First-principles data

- Sn4SiGe5 [Imm2], -2% biaxial strain in the (010) plane: GFN1-xTB (tight binding) mean atomic volume 27 Å^3/atom
- Cr$_{3}$Mn$_{3}$B$_{4}$ [Amm2]: DFT (r2SCAN) mean atomic volume 9 Å^3/atom